Cu15O12(AsO4)2 [C2/m, monoclinic]
functional: r2SCAN
formation energy: -0.84 eV per atom

Cs2NaGaF6 [Fm-3m, cubic]
functional: SevenNet-0 (machine-learned potential)
lowest Γ-point phonon frequency excluding acoustic modes (imaginary reported as negative): 75.23 cm-1

BiNiIrO6 [P42nm]
functional: r2SCAN+U
E above hull: 9 meV per atom
mass per unit volume: 8.80 g/cm3
ΔHf (incl. SOC): -1.017 eV per atom

MgB12C2 [Imma, orthorhombic], Al_C
functional: r2SCAN with HSE06 band edges
unpaired electron count at charge +3: 0.00
unpaired electron count at charge +2: 1
unpaired electron count at charge +1: 0.00
unpaired electron count at charge -1: 0.00

TlPd2S3 [R-3m, rhombohedral]
functional: HSE06
calculated band gap Eg: 1.50 eV

C4H12Br4PtS2 [P2_1/c, monoclinic]
functional: r2SCAN + spin-orbit coupling
SOC-induced valence-band spin splitting: 0.00 meV
valence-band linear Rashba/Dresselhaus spin-splitting coefficient: 0.00 eV Å
conduction band spin-splitting energy: 0.00 meV
linear spin-splitting coefficient of the conduction band: 0.00 eV Å

Ag5Au6Sb [Immm, orthorhombic]
functional: r2SCAN
optical reflectivity R at 450 nm: 57 %
optical reflectivity R at 550 nm: 70 %
optical reflectivity R at 633 nm: 75 %
optical reflectivity R at 650 nm: 76 %

Pd6SiSb2 [P-62m, hexagonal]
functional: r2SCAN
bare conduction-electron plasma energy Ep: 4.24 eV
minimum Drude plasma frequency over polarization directions: 4.17 eV
lowest plasmon frequency: 17.73 eV
−Re(ε)/Im(ε) at a wavelength of 633 nm: 0.05
percentage of solar radiation absorbed by an opaque slab: 41 %
T_vis of a 10 nm film: 20 %